Calculations on Mo2CeSbO9 (C2/c) with r2SCAN+U yield a bulk over shear modulus of 1.99, a longitudinal sound speed of 4.02 km/s, a transverse sound speed of 2.20 km/s, a mean sound speed of 2.46 km/s, a Debye temperature of 285 K and a minimum lattice thermal conductivity of 0.71 W/(m K).
Calculations on SrZrAs2O8 (P-3m1) with DFT (r2SCAN) yield a bulk over shear modulus of 1.95, a longitudinal sound speed of 5.49 km/s, a transverse sound speed of 3.03 km/s, a mean sound speed of 3.37 km/s, a Debye temperature of 405 K and a minimum lattice thermal conductivity of 1.0 W/(m K).
Calculations on PtNi2CoSc4 (R-3m) with DFT (r2SCAN) (remark: metallic, and in good metals electrons carry most of the heat) yield a bulk over shear modulus of 2.01, a longitudinal sound speed of 5.25 km/s, a transverse sound speed of 2.87 km/s, a mean sound speed of 3.20 km/s, a Debye temperature of 376 K and a minimum lattice thermal conductivity of 0.95 W/(m K).
With DFT (r2SCAN), we obtain for V5Si (Cmmm) (remark: metallic, and in good metals electrons carry most of the heat) a bulk over shear modulus of 2.56, a longitudinal sound speed of 6.81 km/s, a transverse sound speed of 3.45 km/s, a mean sound speed of 3.87 km/s, a Debye temperature of 489 K and a minimum lattice thermal conductivity of 1.4 W/(m K).
With DFT (r2SCAN), we obtain for TaMnGaC (P-3m1) (remark: metallic, and in good metals electrons carry most of the heat) a bulk over shear modulus of 1.59, a longitudinal sound speed of 5.65 km/s, a transverse sound speed of 3.30 km/s, a mean sound speed of 3.66 km/s, a Debye temperature of 466 K and a minimum lattice thermal conductivity of 1.2 W/(m K).
With DFT (r2SCAN), we obtain for RhTbSi3 (I4mm) (remark: metallic, and in good metals electrons carry most of the heat) a bulk over shear modulus of 2.16, a longitudinal sound speed of 5.58 km/s, a transverse sound speed of 2.99 km/s, a mean sound speed of 3.34 km/s, a Debye temperature of 387 K and a minimum lattice thermal conductivity of 0.98 W/(m K).
Calculations on Ni2ScLaP2 (P-3m1) with DFT (r2SCAN) (remark: metallic, and in good metals electrons carry most of the heat) yield a bulk over shear modulus of 2.07, a longitudinal sound speed of 5.92 km/s, a transverse sound speed of 3.21 km/s, a mean sound speed of 3.58 km/s, a Debye temperature of 417 K and a minimum lattice thermal conductivity of 1.0 W/(m K).
Calculations on half-Heusler LiMgBi (F-43m) with r2SCAN+rVV10 yield a bulk over shear modulus of 1.40, a longitudinal sound speed of 3.67 km/s, a transverse sound speed of 2.22 km/s, a mean sound speed of 2.46 km/s, a Debye temperature of 248 K and a minimum lattice thermal conductivity of 0.52 W/(m K).